[r2SCAN+rVV10 shifted to the HSE06 gap] Rb3SmY2Se6 (rubidium samarium yttrium selenide) (C2/m) (remark: 4f levels left out): photon energy hν at the 1 per micron onset of direct absorption = 3.47 eV, computed onset–gap separation (E_onset − E_gap) = 0.74 eV, photon energy hν at the 10 per micron onset of direct absorption = 3.55 eV, α at 589 nm (direct transitions only) = 0.00 per μm, ideal PCE at 0.5 μm absorber thickness (direct transitions only) = 1.2 %